Computed values

formula & space group & theory & remark & result \\
\hline
PaCo2 & P-3m1 & r²SCAN+rVV10 & the magnetic order is undecided & total spin moment 1.21 μB/formula unit \\
AuIn16Nb15O48 & P1 & r²SCAN+rVV10 & - & net moment per formula unit 0.00 μB \\
AcAgSb$_2$ & I4/mmm, #139 & DFT-PBEsol & - & net moment per formula unit 0.00 μB \\
MgMn$_3$Au$_2$Te$_{12}$ & P2$_1$, #4 & DFT-r2SCAN & the magnetic order is undecided & magnetic moment 0.00 μB/formula unit \\
ZnGa$_2$GeN$_4$ & I$\bar{4}$2m, #121 & r²SCANh & - & total spin moment per formula unit 0.00 μB \\
Pt$_2$SbTe & P$\bar{6}$m2, #187 & r²SCAN+rVV10 & - & magnetic moment 0.00 μB/formula unit \\
linnaeite (cobalt(II,III) sulfide) & - & vdW-DF2 & in its own antiferromagnetic order & magnetic moment 0.00 μB per formula unit \\
Ti$_2$TlC & P4/nmm, #129 & DFT-r2SCAN & - & net moment per formula unit 0.00 μB \\
LiV2O4 & Fd-3m & SCAN & - & total magnetic moment per formula unit 3.00 μB \\
Pd$_3$FeAg$_2$ & P4/mmm, #123 & DFT (LDA) & another spin order may be lower & total magnetic moment per formula unit 3.72 μB \\
Mn$_4$FePtCo$_4$ & P4mm, #99 & HISS & another spin order may be lower & net magnetic moment 27.07 μB per formula unit \\
Ba$_3$MnIrO$_6$ & R$\bar{3}$c, #167 & PBE+U & another spin order may be lower & magnetic moment 4.00 μB/formula unit \\